DFT results

LiSc2Ti2N5 in P41 by HSE06 -> unit-cell volume 406.8 Å³, number of atoms in the cell 40
monoclinic Ti₂CoNiSi₄ in Pm, #6 by r²SCAN -> unit-cell volume (8 atoms) 101.5 Å³